When ErSF (P4/nmm) is calculated with r2SCAN, the cell volume V (6 atoms) is 93.54 Å³ and the volume per atom is 15.59 Å³.

When TlCu3Se2 (C2/m) is calculated with r2SCAN+rVV10, the cell volume V is 459.8 Å³, the number of atoms in the cell is 24 and the volume per atom is 19.16 Å³.